Computed values

VK<sub>2</sub>I<sub>5</sub> (C2) by r²SCAN+U+rVV10 => net magnetic moment μ 0.0 μB per atom
InCd<sub>2</sub>Ag<sub>3</sub> (P2/c) by r²SCAN => net magnetic moment μ 0.0 μB per atom
AcSbSe3 (P21/c) by r²SCANh => net magnetic moment μ 0.0 μB per atom
FeK<sub>3</sub>As<sub>2</sub> (Ibam) by r²SCAN+rVV10 => net magnetic moment μ 0.0 μB per atom